Simulation summary

Crystal; Space group; Case; Method; Remark; Result; measured
Ta3B; Cmcm; -; DFT-r2SCAN; -; net spin moment 0.00 μB/atom; -
SrNaAs; P-62m; (10-10)-oriented surface; r²SCAN+rVV10; -; "surface ionisation energy IE at the slab's level of DFT 2.83 eV; E_vac − E_CBM with the slab's XC functional 1.36 eV"; -
Hg4GeS6; Cc; -; rSCAN; -; calculated minimum direct band gap 0.603 eV; -
BeNa2GeO4; Pc; -; DFT-PBE; -; mean atomic volume 11.8 Å³/atom; -
GdFeO3-type NiBiO3; -; -; DFT-r2SCAN; -; "ρ 9.37 g cm⁻³; E_coh 4.23 eV atom⁻¹; DOS(EF) 0.20 per eV per atom"; -
FeBr2; -; two-dimensional crystal, two layers, turned 180°, Br over a deeper Br; rev-vdW-DF2; -; "DOS near EF (about ±0.2 eV) 0.939 states/eV per atom; DOS spin polarization near EF -100 %; maximum site-projected spin moment 3.452 μ_B"; -
Lu2BO3F3; R32; -; DFT-r2SCAN; -; "B0 100 GPa; G-modulus 46 GPa; Young's modulus 120 GPa"; -
ReCa2H6; Fm-3m; -; DFT-r2SCAN; the magnetic order is undecided; "maximum local magnetic moment 0.34 μ_B; min(E_non-FM) − EFM -5 meV per magnetic atom"; -
YLaS3; Pnma; -; DFT-r2SCAN; -; "ρ 4.24 g cm⁻³; energy relative to competing phases 15 meV atom⁻¹; E_coh 5.84 eV atom⁻¹"; -
TlP4F; P2_1/m; -; r²SCAN+rVV10; -; net spin moment 0.00 μB/atom; -
Zr2Sb2S7; P-3m1; -; r²SCAN+rVV10; -; enthalpy of formation -1.07 eV atom⁻¹; -
CuCl2; C2/c; -; r²SCAN+D4; -; ρ 3.62 g cm⁻³; CuCl2 (C2/m): density = 3.386 g/cm³ (anhydrous)